Computed values

We ran r2SCAN on ZrOsP (P-62m) and found that its zirconium 4d density of states at the Fermi energy per eV per zirconium atom is 0.86, its osmium 5d density of states at the Fermi energy per eV per osmium atom is 0.78 and its phosphorus 3p density of states at the Fermi energy per eV per phosphorus atom is 0.19. When the (11-20) surface of Tl6TeO6 (R-3) (ending in Tl over O) is calculated with r2SCAN, the perpendicular relaxation of the outermost thallium atoms away from the slab's central plane is 0.74 angstrom. When orthorhombic Co4HfNbSi4 (cobalt hafnium niobium silicide) (Cmmm) (keeping the Co4HfZrSi4 lattice) is calculated with PBEsol, the average DOS within approximately ±0.2 eV of the Fermi level is 0.540 states/eV per atom. When monoclinic Mg8Sn2Si (magnesium tin silicide) (C2/m) is calculated with r2SCAN, the n(Sn 5s) per atom summed over filled states is 1.8, the occupied Sn 5s band centre relative to EF is -7.84 eV, the n(Sn 5p) per atom summed over filled states is 4.4, the occupied Sn 5p band centre relative to EF is -2.84 eV, the n(Si 3p) per atom summed over filled states is 4.3 and the occupied Si 3p band centre relative to EF is -2.89 eV.